Calculated properties

Q: What does r²SCAN with HSE06 band edges give for the Sn_In defect in BaIn2O4 [P21/c] (Wyckoff 4e, fractional coordinates (0.08, 0.24, 0.19), defect formation energy minimized over allowed chemical potentials)?
A: The midgap formation energy is -0.85 eV.

Task: estimate the r²SCAN with HSE06 band edges result for the Sr_Ba defect in BaSr2O3 [P-3m1] (growth conditions giving the lowest defect formation energy) (remark: Its formation energy is below zero at every Fermi level, so either the crystal takes up this defect in bulk, or a competing phase that would limit it isn't listed).
Answer: midgap formation energy -0.21 eV

Q: What does r²SCAN with HSE06 band edges give for Li on Cd's site in CdBeS2 [I-42d] (in the growth that favours it most)?
A: The midgap formation energy is -0.22 eV.

Task: estimate the r²SCAN+rVV10 with HSE06 band edges result for the O_Cl defect in Cs2LiScCl6 [R-3m] (Wyck. 18h, x/a = 0.16, y/b = 0.84, z/c = 0.04, allowed chemical potentials that minimize the defect's E_f).
Answer: midgap formation energy 1.18 eV

Task: estimate the r²SCAN with HSE06 band edges result for Y vacancy in T-YTaO4 [I41/a] (in the growth that favours it most) (remark: further charges may be stable).
Answer: midgap formation energy 0.90 eV

Task: estimate the r²SCAN+rVV10 with HSE06 band edges result for the V_Sr defect in Sr3Si2As4 [C2/c] (Wyckoff 4e, fractional coordinates (0, 0.06, 0.25), defect formation energy minimized over allowed chemical potentials) (remark: further charges may be stable).
Answer: midgap formation energy 1.95 eV

Task: estimate the r²SCAN+rVV10 with HSE06 band edges result for the F_Se defect in ordered Cd0.8Zn0.2Se [R3m] (3a (0, 0, 0.65), allowed μ_i giving the lowest defect ΔH_f) (remark: further charges may be stable).
Answer: midgap formation energy 0.70 eV

Task: estimate the r²SCAN+rVV10 with HSE06 band edges result for Sn on Bi's site in LaBi3Te6 [P21/m] (site 2e at 0.6 0.25 0.15, in the growth that favours it most).
Answer: midgap formation energy 0.13 eV

Task: estimate the r²SCAN with HSE06 band edges result for the Si_Al defect in La4Al2O9 [P21/c] (Wyckoff 4e, fractional coordinates (0.15, 0.19, 0.62), defect formation energy minimized over allowed chemical potentials) (remark: further charges may be stable).
Answer: midgap formation energy -1.37 eV

Q: What does r²SCAN+rVV10 with HSE06 band edges give for the H_i defect in Ca3AsCl3 [Pm-3m] (growth conditions giving the lowest defect formation energy) (remark: further charges may be stable)?
A: The midgap formation energy is 1.83 eV.

Task: estimate the r²SCAN with HSE06 band edges result for the V_La defect in lanthanum oxyselenide [P-3m1] (growth conditions giving the lowest defect formation energy).
Answer: midgap formation energy 1.45 eV

Q: What does r²SCAN with HSE06 band edges give for the Mg_Li defect in lithium hafnate [C2/c] (Wyckoff 4e, fractional coordinates (0, 0.24, 0.25), defect formation energy minimized over allowed chemical potentials) (remark: further charges may be stable)?
A: The midgap formation energy is -1.51 eV.

Q: What does r²SCAN with HSE06 band edges give for Li on Mg's site in Mg3ZnO4 [P-43m] (in the growth that favours it most) (remark: further charges may be stable)?
A: The midgap formation energy is 0.83 eV.

Task: estimate the r²SCAN+rVV10 with HSE06 band edges result for Ca on Na's site in Na2AuSb [Cmcm] (in the growth that favours it most) (remark: further charges may be stable).
Answer: midgap formation energy 0.08 eV

Q: What does r²SCAN with HSE06 band edges give for As on P's site in Ag2Cd3P10 [R3m] (site 9b at 0.18 0.82 0.24, in the growth that favours it most)?
A: The midgap formation energy is 0.09 eV.

Q: What does r²SCAN with HSE06 band edges give for the Sn_Bi defect in KBi2CuS4 [Cmc21] (4a (0, 0.35, 0.21), allowed μ_i giving the lowest defect ΔH_f) (remark: further charges may be stable)?
A: The midgap formation energy is 0.89 eV.

Task: estimate the r²SCAN+rVV10 with HSE06 band edges result for the V_As defect in ordered InAs0.875P0.125 [F-43m] (4a (0, 0, 0), allowed μ_i giving the lowest defect ΔH_f) (remark: further charges may be stable).
Answer: midgap formation energy 1.63 eV

Task: estimate the r²SCAN+rVV10 with HSE06 band edges result for interstitial H in YScSe3 [C2/m] (in the growth that favours it most).
Answer: midgap formation energy 1.23 eV

Task: estimate the r²SCAN+rVV10 with HSE06 band edges result for In on Cd's site in HgCd2S3 [Cmc21] (in the growth that favours it most).
Answer: midgap formation energy -0.32 eV

Task: estimate the r²SCAN+rVV10 with HSE06 band edges result for the As_Te defect in Rb2Te3 [Pnma] (4c site at fractional coordinates (0.38, 0.25, 0.17), growth optimized for forming this defect).
Answer: midgap formation energy 0.52 eV

Task: estimate the r²SCAN with HSE06 band edges result for the As_Sb defect in half-Heusler ScPtSb (growth conditions giving the lowest defect formation energy).
Answer: midgap formation energy 0.16 eV

Task: estimate the r²SCAN+rVV10 with HSE06 band edges result for the Se_Sn defect in orthorhombic tin monoselenide [Pnma] (growth conditions giving the lowest defect formation energy) (remark: further charges may be stable).
Answer: midgap formation energy 1.74 eV

Task: estimate the r²SCAN with HSE06 band edges result for the Si_Al defect in CuHg2AlS4 [I-4] (growth conditions giving the lowest defect formation energy).
Answer: midgap formation energy -0.05 eV

Q: What does r²SCAN with HSE06 band edges give for the O_As defect in CdGaAsS [R3m] (growth conditions giving the lowest defect formation energy)?
A: The midgap formation energy is 2.10 eV.

Q: What does r²SCAN with HSE06 band edges give for the C_O defect in Ba2BiO4 [P1] (1a (0.17, 0.15, 0.84), allowed μ_i giving the lowest defect ΔH_f) (remark: further charges may be stable)?
A: The midgap formation energy is 6.49 eV.

Task: estimate the r²SCAN with HSE06 band edges result for the F_i defect in Ba3HfF10 [Cmcm] (growth conditions giving the lowest defect formation energy).
Answer: midgap formation energy -1.21 eV

Q: What does r²SCAN+rVV10 with HSE06 band edges give for the V_Ga defect in AgGaTeSe [Cc] (growth conditions giving the lowest defect formation energy) (remark: further charges may be stable)?
A: The midgap formation energy is 1.57 eV.

Task: estimate the r²SCAN with HSE06 band edges result for Sc vacancy in Sr2ScGaO5 [Ima2] (in the growth that favours it most).
Answer: midgap formation energy 1.98 eV

Task: estimate the r²SCAN with HSE06 band edges result for the Ge_P defect in calcium monophosphide [P-62m] (4h (1/3, 2/3, z) site with z = 0.2, growth conditions minimizing the defect formation energy).
Answer: midgap formation energy 1.11 eV

Q: What does r²SCAN with HSE06 band edges give for interstitial H in NaBS2 [R-3c] (in the growth that favours it most)?
A: The midgap formation energy is 1.25 eV.

Task: estimate the r²SCAN+rVV10 with HSE06 band edges result for the Sn_Sb defect in α-magnesium antimonide (growth conditions giving the lowest defect formation energy).
Answer: midgap formation energy 0.51 eV

Q: What does r²SCAN+rVV10 with HSE06 band edges give for Al on Si's site in orthorhombic SiSe2 [Ibam] (in the growth that favours it most) (remark: further charges may be stable)?
A: The midgap formation energy is 0.21 eV.